r²SCAN+U+rVV10 predicts that Sc2CoCuO5 (P3m1) (remark: the magnetic order is undecided) has a total magnetic moment of 0.00 μB/formula unit.